First-principles data

At the PBEsol level, Ta$_{3}$B$_{2}$ (space group P4/mbm) shows a unit cell volume (10 atoms) of 123.9 Å³.
According to r2SCAN, Al2B3P5 (space group Imm2) has a unit cell volume of 295.7 Å³ and a number of formula units Z of 2.
According to PBEsol, Au$_{3}$Ti (space group Fmmm) has a unit cell volume (Z = 4) of 264.9 Å³ and a volume per atom of 16.56 Å³.
At the PET-OMat-S (machine-learned potential) level, MgZrNi2Bi2 (space group I-42d) shows a unit cell volume of 490.1 Å³ and a number of formula units Z of 4.
At the LDA level, OsO$_{3}$ (space group Pm$\bar{3}$m) shows a unit cell volume (4 atoms) of 49.59 Å³ and a volume per atom of 12.40 Å³.
At the B1WC level, SnTi$_{2}$PbO$_{6}$ (space group R3m) shows a unit cell volume (hexagonal axes, Z = 3) of 365.2 Å³ and a volume per atom of 12.17 Å³.
At the r2SCAN level, Sn$_{3}$GeO$_{8}$ (space group Cmmm) shows a unit cell volume of 273.1 Å³ and a number of formula units Z of 2.
At the r2SCAN level, cooperite (PtS) shows a unit cell volume of 74.68 Å³, a number of atoms in the cell of 4 and a volume per atom of 18.67 Å³.